DFT results

Sc3Se2S [Immm] | r2SCAN | ħω_p: 4.40 eV | root-mean-square Fermi velocity: 5.38 ×10⁵ m/s | electrical resistivity times electron MFP: 14.7 ×10⁻¹⁶ Ω m² | lowest Drude plasma frequency: 2.33 eV | largest principal value of ωp: 5.79 eV | ρλ product along the best axis: 8.86 ×10⁻¹⁶ Ω m²